First-principles data

With hybrid DFT (HSE06), we obtain for sodium aluminum sulfide (NaAlS2) [I-42d] a magnetic moment of 0.00 μB/formula unit.
Calculations on strontium selenide (SrSe3) [Aea2] with r²SCAN+rVV10 yield a net magnetic moment per formula unit of 0.00 μB.
With DFT-PBE, we obtain for sodium niobium fluoride (Na2NbF6) [P4_2/mnm] a net moment of 1.00 μB/formula unit.
Calculations on intermetallic Co2Pd3 [C2/m] with DFT-PBEsol (remark: another spin order may be lower) yield a net magnetic moment of 4.80 μB per formula unit.